- La8IrPt3Te4 in R-3m: r²SCAN+rVV10 ħω_p (intraband, unscreened) 2.60 eV, minimum Drude plasma frequency over polarization directions 2.18 eV, lowest plasmon energy 12.98 eV, opaque-surface solar absorptance α_sol 60 %, T_vis of a 10 nm film 59 %, spectral width of the hyperbolic regime 0.00 eV
- GdNpRu2 in P4/mmm: r2SCAN Gd-site Vzz -3.80 ×10²¹ V/m², quadrupole asymmetry parameter for gadolinium 0.00, size of the Gd NMR quadrupolar coupling CQ 117 MHz, highest ν_NQR(Gd) 58.3 MHz, Ru-site Vzz 0.54 ×10²¹ V/m², quadrupole asymmetry parameter for ruthenium 0.00
- C15H15NSe2 in P-1, phosphorus-on-nitrogen substitution (PN): r²SCAN+rVV10 with HSE06 band edges E_ZPL (hole capture, initial charge -1) 3.40 eV, relaxation energy for hole capture in charge state -1 1.42 eV, average phonon energy ⟨ħω⟩ for hole trapping at a defect of charge -1 25 meV, lower limit on the Huang–Rhys factor for hole capture by a center of charge -1 56.9, crossing-point barrier for nonradiative multiphonon hole capture by the center in charge state -1 0.69 eV, free-to-bound emission peak (radiative hole capture, initial q = -1) 1.98 eV
- YLiGa in P63/mmc, at 4 GPa: HSE06 mean atomic volume 19.9 Å3/atom
- LaRh2In4 in Pnma: r2SCAN ΔHf -0.60 eV/atom
- LiGeF3 in R3m: r²SCAN+rVV10 ΔHf -2.62 eV/atom
- CaAg2(CO3)2 in P-3: r²SCAN+rVV10 (remark: elastically unstable) ρ 4.38 g/cm³
- CsRbLi2Hg2Se4 in Cmm2: HSE06 electron effective mass m* 0.38 m_0
- beta-CoAl: PET-OMat-S (machine-learned potential) isotropic shear modulus μ (Hill approximation) 101.8 GPa, modulus of elasticity (Hill average) 256.0 GPa, elastic stiffness coefficient c11 260.2 GPa, elastic stiffness coefficient c12 133.9 GPa, elastic stiffness coefficient c44 140.2 GPa, VRH Poisson's ratio 0.258 [measured: Young's modulus 294 GPa (B2)]
- GaAl2P2Sb in I-4m2, uniaxially strained by -3.6% along [001]: rSCAN strain energy 7.562 meV/atom, uniaxial stress σ (positive in tension) -2.800 GPa
- chalcopyrite MgSnSb2, temperature: 600, bands: hse06, carriers: electrons, doping: 19: r²SCAN's bands fitted to HSE06's (with spin-orbit coupling) HSE06+SOC band gap of the bands used 1.07 eV
- K(NH3)2NH2 in C2221: r²SCAN+rVV10 specific heat at constant volume at 298 K 1.66 J/(g K)
- BaCuGa in P-6m2, (10-11) surface plane: r2SCAN (remark: on the Ga side of (10−11), N next to Ba, H to Ba and Cu) r²SCAN barrier height Eb for dissociative chemisorption of gaseous NH3 0.11 eV, ΔE‡_diss(NH3*, r²SCAN) 0.69 eV, DFT-r2SCAN transition-state energy for bond cleavage in NH3 0.11 eV
- NbW2S3Te3 in Cm, nanosheet, 2-layer-thick film: rVV10 energy of cleavage 0.45 J/m2
- RuIr3 in Fmmm: HSE06 calculated E_gap 0.00 eV
- BaScMgPt2 in I-4m2: r2SCAN Ba-site Vzz 7.20 ×10²¹ V/m², quadrupole asymmetry parameter for barium 0.00, size of the Ba NMR quadrupolar coupling CQ 41.1 MHz, highest ν_NQR(Ba) 20.6 MHz, Sc-site Vzz 2.45 ×10²¹ V/m², quadrupole asymmetry parameter for scandium 0.00
- Heusler Ni2VAl: r2SCAN distance between the nearest nickel and aluminum atoms 2.49 Å, distance between the nearest nickel and vanadium atoms 2.49 Å
- amorphous AlSiLaBaOx (Al:Si:La:Ba = 58:21:12:9): r2SCAN (remark: a learned potential made the glass) static dielectric constant ε0 9.939
- InAs1−xPx (x = 0.5625)/InxGa1−xP (x = 0.875) on a (110) InP substrate: HSE06 + SOC conduction band step from InAs0.4375P0.5625 to In0.875Ga0.125P 0.119 eV, valence band step from In0.875Ga0.125P to InAs0.4375P0.5625 0.275 eV, calculated bandgap of InAs0.4375P0.5625 0.919 eV, calculated bandgap of In0.875Ga0.125P 1.314 eV
- BaPt2Sn2 in C2/m: r2SCAN spectral width of the hyperbolic regime 0.00 eV, mean imaginary dielectric constant ε₂ due to interband transitions at wavelengths of 800 to 2500 nm 29
- Ba2WN3 in P-1: r2SCAN bandgap pressure coefficient αP -3.9 meV/GPa, calculated ∂Eg/∂(ln V) 0.30 eV, calculated change in the smallest direct energy gap per unit volumetric strain 0.34 eV, bulk modulus 77.2 GPa
- Pd12In3Sn in P4/mmm: r2SCAN mean imaginary dielectric constant ε₂ due to interband transitions at wavelengths of 800 to 2500 nm 30
- Na2Mn2Si2O7 in P21/c: r²SCAN+U distance between the nearest silicon and oxygen atoms 1.61 Å, distance between the nearest manganese and oxygen atoms 2.02 Å, distance between the nearest sodium and oxygen atoms 2.28 Å
- Ba2FeS3 in Pnma: HSE06 calculated smallest direct band-gap energy Eg,dir 2.46 eV
- pyrochlore-type Sc2Si2O7, negative charge carriers (e⁻): r²SCAN + SOC maximum S²σ/τ at 300 K 30 ×10¹⁰ W/(m K² s), maximum S²σ/τ at 600 K 35 ×10¹⁰ W/(m K² s), maximum S²σ/τ at 900 K 37 ×10¹⁰ W/(m K² s)
- Co3Be4B2 in P-62m: r2SCAN ρ 5.64 g/cm³, ΔE vs. competing phases 73 meV/atom, crystal binding energy relative to isolated atoms 4.83 eV/atom, N(EF) 0.40 per eV per atom
- Ca4AlSn3 in Pmm2: r2SCAN Al-site Vzz 0.86 ×10²¹ V/m², quadrupole asymmetry parameter for aluminum 0.95, size of the Al NMR quadrupolar coupling CQ 3.05 MHz, highest ν_NQR(Al) 0.812 MHz
- Na2BaSrBi2 in P-4m2: r²SCAN+D3(BJ) orientationally averaged effective hole mass (harmonic average) 1.034 m_0
- VP2O7 in P21: r²SCAN+U distance between the nearest phosphorus and oxygen atoms 1.50 Å, distance between the nearest vanadium and oxygen atoms 1.88 Å
- Ca2Pd3ZnSn4 in P-4m2, 119Sn nuclear gamma resonance (NGR) spectrum: r2SCAN average Mössbauer isomer shift (IS) referenced to CaSnO3 or SnO2 1.81 mm/s
- kermesite (Sb2OS2) in P-1, interstitial H: DD-RSH-CAM (0/+1) defect level above the top of the valence band 2.16 eV, (0/+1) defect level below the bottom of the conduction band 0.01 eV
- GdDyCu2O2S2 in P4mm: r2SCAN (remark: 4f levels left out) energy above the convex hull 25 meV/atom, ρ 7.39 g/cm³, M_tot (excl. Dy 4f) 0.00 μB per formula unit